Simulation summary

Q: What does r2SCAN+rVV10 give for cubic RbPbBr3 in No. 221?
A: The mean electron effective mass is 0.27 m_e.

Q: What does RPBE give for rhombohedral GeC in No. 166?
A: The mean electron effective mass is 0.32 m_e.

Q: What does LAK give for rhombohedral LiNbO3 in No. 161 (at 16 GPa)?
A: The mean electron effective mass is 1.25 m_e.

Task: estimate the r2SCAN+rVV10 result for InSe in R-3m.
Answer: mean electron effective mass 0.12 m_e
In the lab, InSe (phase not stated) shows an electron mass of 0.143 m_e.

Task: estimate the GGA-PBEsol result for zinc-blende BN (+0.5% biaxial strain in the (111) plane).
Answer: mean electron effective mass 0.38 m_e

Task: estimate the LDA result for GaBP2 in P3m1 (+3.6% biaxial strain in the (0001) plane) (remark: doubtful).
Answer: mean electron effective mass 0.36 m_e

Q: What does GGA-PBEsol give for trigonal yttrium scandium gallium nitride YScGaN3 in No. 156 (-2.25% biaxial strain in the (0001) plane)?
A: The mean electron effective mass is 0.33 m_e.

Q: What does r2SCAN+rVV10 give for tetragonal Tl5S2I in No. 127?
A: The mean electron effective mass is 0.23 m_e.

Task: estimate the optB88-vdW result for chalcopyrite LiGaTe2 (at 0.5 GPa) (remark: doubtful).
Answer: mean electron effective mass 0.20 m_e

Task: estimate the GLLB-SC result for cubic cadmium lead fluoride CdPb3F8 in No. 221.
Answer: mean electron effective mass 2.32 m_e

Task: estimate the GGA-PBE result for CaCO3 in Pnma (+0.8% biaxial strain in the (001) plane).
Answer: mean electron effective mass 1.43 m_e

Task: estimate the GLLB-SC result for Cd2SSe in P-4m2 (-1% uniaxial strain along [001]).
Answer: mean electron effective mass 0.13 m_e